compound & symmetry & system & theory & remark & maximum site-projected spin moment [Bohr magnetons] \\
\hline
NiMgKO6I & P312 & +3.6% biaxial strain in the (0001) plane & HSEsol & - & 1.712 \\
Co2PF & R3m & - & rev-vdW-DF2 & - & 1.801 \\
FeMnC2O6 & R32 & 2 + 2 superlattice & WC & not the ground state; doubtful: the run may have ended in a false, metastable or unconverged electronic or spin state & 4.136 \\
BiVO2F2 & C2/c & - & r²SCAN & - & 1.860 \\